Computed values

Y2Ru2O7 (yttrium ruthenium oxide) (space group Fd-3m, #227), O 1s core level, reference: IrO2, in space group 136 by r2SCAN => initial state part of the shift -1.31 eV
LaLuO3 (space group Pnma), La 3d core level, reference: fcc lanthanum, in space group 225 by r2SCAN => initial state part of the shift -3.04 eV